## monoclinic K2ThSeS2 (C2/m, no. 12), Ba_K center, 2d (0, 0.5, 0.5), growth limit minimizing the defect's ΔHf
r²SCAN+rVV10 with HSE06 band edges results
remark: further charges may be stable
defect formation energy at the valence band maximum (q = +1): -2.46 eV

## SiGe (110) [F-43m]/MgGeP2 (110) [I-42d]
HSE06 results
remark: not checked against measurements
VBO (SiGe relative to MgGeP2): 1.24 eV

## monoclinic PbNi3(P2O7)2 (P21/c, no. 14)
r²SCAN+U results
elastic stiffness C11: 165 GPa
elastic stiffness C12: 64.8 GPa
elastic stiffness C13: 80.4 GPa
elastic stiffness C22: 157 GPa
elastic stiffness C23: 71.1 GPa
elastic stiffness C33: 219 GPa

## orthorhombic YbPdGa (Pnma, no. 62)
r2SCAN results
N(EF): 0.94 per eV per atom

## Sr2InSn (P4/mmm)
r2SCAN results
main component Vzz of the EFG tensor at Sr: -1.26 ×10²¹ V/m²
strontium electric field gradient (EFG) asymmetry parameter: 0.60
magnitude of e²qQ/h at the Sr site: 9.27 MHz
highest nuclear quadrupole resonance frequency of strontium: 1.50 MHz
main component Vzz of the EFG tensor at In: -5.13 ×10²¹ V/m²
indium electric field gradient (EFG) asymmetry parameter: 0.00

## orthorhombic TiAl2 (Cmmm, no. 65)
HSE06 results
density of states N(E) averaged over approximately EF ± 0.4 eV: 0.347 states/eV per atom

## CoPtF6 (P-31c)
r²SCAN+U results
Co RMS displacement per axis at 298 K: 0.085 Å
Pt RMS displacement per axis at 298 K: 0.073 Å
F RMS displacement per axis at 298 K: 0.107 Å

## orthorhombic CoSe2 (Pnnm)
r2SCAN results
formation energy: -0.34 eV/atom
observed: CoSe2 (Pa-3): formation enthalpy -92.5 kJ/mol (298.15 K, from cell measurements at 343 to 431 K, electrochemical cell)

## trigonal Ba2Mg12Sn7 (P-3, no. 147)
r2SCAN results
elastic stiffness C15: 2.0 GPa

## tetragonal RuRhAl2 (P4/mmm, no. 123)
r2SCAN results
main component Vzz of the EFG tensor at Al: 0.09 ×10²¹ V/m²
aluminum electric field gradient (EFG) asymmetry parameter: 0.00
magnitude of e²qQ/h at the Al site: 0.336 MHz
highest nuclear quadrupole resonance frequency of aluminum: 0.101 MHz

## wolframite-type FeVO4, (001) surface, 4.8 Å thin film
PBEsol+U results
remark: not the ground state
largest on-site spin moment: 4.141 μ_B

## trigonal La9In3N2 (P-3m1, no. 164)
r2SCAN results
maximum ρλ over the transport axes: 30.9 ×10⁻¹⁶ Ω m²
degree of spin polarization of the current: -9 %

## tetragonal TiNbCoSi2 (I-4m2, no. 119)
SevenNet-0 (machine-learned potential) results
lowest zone-center optical phonon frequency (negative if imaginary): 32.57 cm-1

## Im-3m Mo(110) on P-43m Cu3TaS4(110)
r²SCAN+rVV10 with HSE06 band edges results
remark: this method failed a lab check: a barrier's change between two metals on one substrate
n-type Schottky barrier height: 1.34 eV
p-type Schottky barrier height: 1.51 eV

## monoclinic Ni5Sn (C2/m, no. 12)
HSE06 results
formation energy: 0.02 eV/atom

## CeNH (F-43m)
r²SCAN shifted to the HSE06 gap results
long-wavelength limit of the optical refractive index n∞: 2.97
ε_inf: 8.82
refractive index at 589 nm: 3.47
direct optical absorption onset E_onset at 1 μm⁻¹: 2.70 eV
calculated optical absorption onset relative to Eg: 0.12 eV
direct optical absorption onset E_onset at 10 μm⁻¹: 2.73 eV

## D022 VNi3 (I4/mmm, no. 139)
revPBE+D3 results
spin moment per V atom: 0.00 μ_B
spin moment per Ni atom: 0.00 μ_B

## tetragonal Ba4SnTe5 (I4, no. 79)
r2SCAN results
refractive index for light polarized perpendicular to the c axis: 2.588
refractive index for light polarized along the c axis: 2.524

## Y2CoAgC (P4/mmm)
r2SCAN results
small-sphere absorption in water over the 400–700 nm range: 17 μm²/μm³
small-sphere absorption in water over the 700–1350 nm range: 9.2 μm²/μm³

## monoclinic Ga2O3, Cl_O–S_O
PBE0 results
remark: Cl_O–S_O(+5) may not be converged; S_O(+4) may not be converged; the host may rearrange around S_O(+4)
E_bind (> 0 is attractive) for (Cl_O–S_O)^{5+} from Cl_O^{+} + S_O^{4+}: -0.84 eV

## Rb5ICl4 (C2/m)
HSE06 results
calculated band gap: 5.03 eV

## AlB5N6 (P3m1)
PBEsol results
lowest zone-center optical phonon frequency (negative if imaginary): 153.8 cm-1
κl,avg (300 K): 226.7 W/(m·K)
phonon thermal conductivity perpendicular to the c-axis at 300 K: 295.0 W/(m·K)
direction-averaged lattice contribution to the thermal conductivity at 300 K with every element isotopically pure: 281.5 W/(m·K)

## monoclinic La2MgRu2 (C2/c, no. 15)
r2SCAN results
remark: metallic, and in good metals electrons carry most of the heat
K/μ: 2.39
longitudinal wave velocity: 3.67 km s⁻¹
shear wave velocity: 1.90 km s⁻¹
average speed of sound: 2.13 km s⁻¹
θ_Debye: 222 K
κph,min: 0.51 W/(m·K)

## triclinic C28H36O2S4Si2 (P-1, no. 2)
HSE06 results
calculated band gap: 0.67 eV

## CaCo2B2N (I4/mmm), (100) surface, 3.4 Å film
HSE12s results
net spin moment: 0.63 Bohr magnetons per atom

## orthorhombic ZrSi7 (Cmcm, no. 63)
r2SCAN results
B0: 103 GPa

## tetragonal Zr5Mo (P4/mmm, no. 123), (110) surface, 4.7 Å thin film
PBEsol results
surface energy σ: 1.58 J m⁻²

## BiInTaO6 (P42nm)
r2SCAN results
mean Bader basin volume V_Bader of Bi: 15.4 Å^3
mean Bader basin volume V_Bader of In: 11.6 Å^3
mean Bader basin volume V_Bader of Ta: 9.2 Å^3
mean Bader basin volume V_Bader of O: 13.8 Å^3

## Cr3Si-type Nb3Pt
r2SCAN results
superconducting gap parameter Δ: 5.7 meV
relative spread of the superconducting gap: 18 %
London length λL: 130 nm
SC coherence length (ξ): 1.9 nm
Sommerfeld constant γ including the electron-phonon factor (1 + λ): 50 mJ/(K² mol of formula units)
DOS at EF summed over both spin channels: 1.56 per eV per atom

## orthorhombic CsYCdSe3 (Cmcm, no. 63), small electron polaron
r²SCAN+rVV10 results
remark: no self-trapped carrier was found
E_trap: 0.00 eV

## SrNiIn4 (Cmcm), neutral Sr vacancy, Sr-rich
r2SCAN results
formation energy without structural relaxation: 2.90 eV
variation of the total magnetic moment: 0.0 μ_B

## tetragonal La4Sn2As (I-42d, no. 122), Sn-119 Mossbauer data
r2SCAN results
Sn isomer shift relative to CaSnO3 or SnO2: 1.91 mm/s
Sn quadrupole splitting: -0.40 mm/s
main component Vzz of the EFG tensor at Sn: 4.38 ×10²¹ V/m²
tin electric field gradient (EFG) asymmetry parameter: 0.83